Simulation summary

tetragonal RbPmTe4 (No. 125) was studied in r²SCAN+rVV10, where its cell volume V (12 atoms) equals 431.6 Å³.
Within EAM (force field), tetragonal TiNi2Al (No. 139) is found to have a cell volume of 111.4 Å³, a number of atoms in the cell of 8 and a volume per atom of 13.92 Å³.